Calculated properties

## copper selenite (P1̄, #2), P = 8 GPa
CHGNet 0.3.0+D3(BJ) (machine-learned potential) results
remark: not the ground state
lowest zone-center optical phonon frequency (negative if imaginary): 67.25 cm^-1

## Au₅Ru (Cmmm, #65)
DFT (PBEsol) results
lowest zone-center optical phonon frequency (negative if imaginary): 81.17 cm^-1